{"compound": "LaAu", "space_group": "Cmcm", "system": "on the lattice of LaNi", "method": "mBEEF", "density of states N(E) averaged over approximately EF ± 0.2 eV [states/eV per atom]": 0.586, "mean Fermi speed [10⁵ m/s]": 5.292}
{"compound": "B1 lanthanum monoselenide", "method": "r2SCAN+rVV10", "interband contribution to ε2 at 0.5 eV": 8.7, "interband contribution to ε2 at 0.75 eV": 4.2, "interband contribution to ε2 at 1 eV": 2.5, "interband contribution to ε2 at 1.25 eV": 2.0, "interband contribution to ε2 at 1.5 eV": 2.2, "interband contribution to ε2 at 2 eV": 2.2}
{"compound": "HfNb2Pd5Pt4", "space_group": "I4/mmm", "method": "r2SCAN meta-GGA", "interband contribution to ε2 at 3 eV": 27, "interband contribution to ε2 at 5 eV": 9.0}
{"compound": "orthorhombic K2Al(SO4)F3", "space_group": "Pbcn", "method": "r2SCAN meta-GGA", "Al quadrupolar coupling constant CQ (absolute value) [MHz]": 8.81, "highest pure quadrupole resonance frequency of aluminum [MHz]": 2.55, "electric field gradient Vzz at S [×10²¹ V/m²]": 3.64, "(Vxx − Vyy)/Vzz at the S site": 0.92, "S quadrupolar coupling constant CQ (absolute value) [MHz]": 6.11, "highest pure quadrupole resonance frequency of sulfur [MHz]": 3.46}
{"compound": "amorphous Cu74Y26", "method": "r2SCAN meta-GGA", "remark": "a learned potential made the glass; not converged", "thermopower at 300 K [μV K⁻¹]": 0.6}
{"compound": "orthorhombic La3SbTe2", "space_group": "Immm", "method": "HSE06 hybrid DFT", "calculated bandgap [eV]": 0.00}
{"compound": "Ca2Ru2CAs2", "space_group": "C2/m", "method": "r2SCAN meta-GGA", "Ca 3d PDOS at EF (states/eV/Ca atom)": 0.33, "Ru 4d PDOS at EF (states/eV/Ru atom)": 0.75, "C 2p PDOS at EF (states/eV/C atom)": 0.20, "As 4s PDOS at EF (states/eV/As atom)": 0.021, "As 4p PDOS at EF (states/eV/As atom)": 0.31}
{"compound": "MgCdZn2Te4", "space_group": "I-4", "method": "DFT (PBEsol)", "heat of formation [eV per atom]": -0.49}
{"compound": "monoclinic KGe(CO3)(PO4)", "space_group": "P2_1", "method": "r2SCAN meta-GGA", "DOS effective mass md* of the conduction band [m_e]": 0.77, "conduction band effective density of states Nc at 300 K [per cm³]": 1.7e+19, "energy separation to the next conduction band [eV]": 0.84, "DOS effective mass m*_DOS (holes) [m_e]": 35, "Nv at 300 K [per cm³]": 5.2e+21, "energy separation between the two highest valence bands [eV]": 0.00}
{"compound": "orthorhombic VCo5Ir6", "space_group": "Immm", "method": "r2SCAN meta-GGA", "average volume of vanadium atoms by Bader partitioning [Å^3]": 8.3, "average volume of cobalt atoms by Bader partitioning [Å^3]": 9.7, "average volume of iridium atoms by Bader partitioning [Å^3]": 16.1}
{"compound": "NiSb/Ga2AsP (001)", "method": "r2SCAN meta-GGA", "γ_int [J/m2]": 0.93}
{"compound": "cubic titanium(IV) carbide", "system": "+1.5% uniaxial deformation along [110], cell otherwise fixed", "method": "TPSS", "density of states N(E) averaged over approximately EF ± 0.2 eV [states/eV per atom]": 0.149, "energy relative to the unstrained structure [meV/atom]": 2.578, "uniaxial stress (tension positive) [GPa]": 7.112}
{"compound": "tetragonal beryllium selenide (BeSe)", "space_group": "P4_2/mnm", "method": "HSE06 hybrid DFT", "calculated minimum direct band gap [eV]": 4.28, "calculated E_gap with SO coupling [eV]": 3.60, "calculated SOC-corrected minimum direct gap [eV]": 4.13, "experiment": "BeSe (F-43m): band gap = 4.2 eV; BeSe (zincblende, F-43m): smallest direct gap = 5.5 eV (direct gap at zone centre)"}
{"compound": "orthorhombic LaMgNiZn2", "space_group": "Imm2", "method": "r2SCAN meta-GGA", "hyperbolic bandwidth [eV]": 0.00, "average interband dielectric loss factor ε″ over the 800–2500 nm band": 41}
{"compound": "monoclinic Zr3Ni7P4", "space_group": "C2/m", "method": "r2SCAN meta-GGA", "interband contribution to ε2 at 3 eV": 15, "interband contribution to ε2 at 5 eV": 9.3}
{"compound": "rhombohedral AuGeP", "space_group": "R3m", "method": "r2SCAN shifted to the HSE06 gap", "calculated excess of the optical onset over the energy gap [eV]": 0.59, "photon energy at which the direct absorption coefficient reaches 10 μm⁻¹ [eV]": 2.22, "α_direct at λ = 589 nm [per μm]": 8.0, "ideal solar conversion efficiency of a 0.5 micron thick PV cell without phonon-assisted absorption [%]": 15.4}